DFT results

At the WC level, In2MgOY (P4/mmm, no. 123) (remark: doubtful: it includes the strain energy of another functional's geometry) shows an energy of mixing from MgY3O and MgIn3O in the Pm-3m structure of -271.3 meV/atom.
At the r2SCAN meta-GGA level, BaO3Sn2 (C2, no. 5) (temperature: 300 K) shows a median free path (heat carriers) of 20 nm, a median speed (heat carriers) of 1.6 km/s and a median lifetime (heat carriers) of 11 ps.
According to HSE12s, Ta4SnC2As (P-6m2) (+2.4% biaxial strain in the (0001) plane) has a density of states within about 0.2 eV of the Fermi level of 0.268 states/eV per atom, an energy relative to the unstrained cell of 16.40 meV/atom and a mean in-plane stress, positive in tension of 7.431 GPa.
At the r2SCAN+rVV10 level, C15H18N4O3 (P2_1, no. 4) shows a nearest neighbours (C–H) of 1.08 Å, a nearest neighbours (N–N) of 1.14 Å, a nearest neighbours (C–O) of 1.23 Å, a nearest neighbours (C–N) of 1.35 Å and a nearest neighbours (C–C) of 1.39 Å.
At the r2SCAN+SOC level, the (11-20) surface of NbAu2 (P6/mmm) (9.2 Å film) shows a density of states within about 0.2 eV of the Fermi level of 0.889 states/eV per atom.
At the r2SCAN with HSE06 band edges level, Ge on As's site in SrCuAs (P63/mmc) (in the growth that favours it most) (remark: further charges may be stable) shows a formation energy with Fermi level at valence band top (charge -1) of 0.19 eV.
At the r2SCAN meta-GGA level, a nanosheet of S2W shows an ionization energy of 5.89 eV.
At the r2SCAN meta-GGA level, Al6Mg2Pt (P-3m1, no. 164) shows an interband ε2 (3 eV) of 18 and an interband ε2 (5 eV) of 4.4.
According to r2SCAN meta-GGA, GeSiTi (C2/c, no. 15) (temperature: 300 K) has a frequency below which heat is carried (50%) of 84 cm-1 and a frequency below which heat is carried (90%) of 236 cm-1.
According to r2SCAN+rVV10, C2/c Y2MoO6(010) on P63mc AlN(11-20) has a work of separation of 2.97 J/m², a shortest distance across of 1.75 Å and an interface dipole of 0.58 eV.
According to DFT (PBEsol), a neutral H interstitial in CsKSeF6 (P312) (27-atom cell, from the pure elements) has a formation energy of 2.31 eV.
At the r2SCAN+rVV10 level, Sr3Te2S (P-3m1) shows a rms displacement at 298 K (Sr, c) of 0.103 Å, a rms displacement at 298 K (Sr, perpendicular to c) of 0.102 Å, a rms displacement at 298 K (Te, c) of 0.099 Å, a rms displacement at 298 K (Te, perpendicular to c) of 0.100 Å, a rms displacement at 298 K (S, c) of 0.103 Å and a rms displacement at 298 K (S, perpendicular to c) of 0.101 Å.